{"formula": "orthorhombic BaCl2(001) surface", "sg": "Pnma", "xc": "r²SCAN", "surface formation energy [J/m^2]": 0.31}
{"formula": "MgMoPd6", "sg": "P4/mmm", "xc": "r²SCAN", "volume per atom [Å³/atom]": 15.0}
{"formula": "Li5RuO6", "sg": "C2/m", "xc": "r²SCAN", "Bader partial charge averaged over Li sites [e]": 0.90, "Bader partial charge averaged over Ru sites [e]": 2.35, "Bader partial charge averaged over O sites [e]": -1.14}
{"formula": "NaNbS6", "sg": "Cc", "case": "at 300 K", "xc": "r²SCAN", "median phonon MFP for thermal transport [nm]": 13, "median phonon group velocity (heat-carrying modes) [km/s]": 2.1, "thermal-conductivity-weighted median phonon lifetime [ps]": 5.3}
{"formula": "HfZrGa2", "sg": "C2", "xc": "r²SCAN", "density of states N(E) averaged over approximately E_F ± 0.4 eV [states/eV per atom]": 0.538, "ΔE relative to the I-4m2 configuration [meV/atom]": 0.154}
{"formula": "TiS3", "sg": "Cmcm", "case": "+0.75% biaxial strain in the (010) plane", "xc": "PET-MAD-S 1.6+D3(BJ) (machine-learned potential)", "wavenumber of the lowest-lying optical phonon at the Brillouin zone centre (negative if imaginary) [cm⁻¹]": 70.80}
{"formula": "IrZn7", "sg": "Fm-3m", "xc": "SevenNet-l3i5 (machine-learned potential)", "remark": "without LO-TO splitting", "highest Γ-point phonon frequency [cm⁻¹]": 185}
{"formula": "Sc3SbGa4O12", "sg": "P2", "xc": "MACE-MPA-0+D3(BJ) (machine-learned potential)", "E_f [eV atom⁻¹]": -2.57}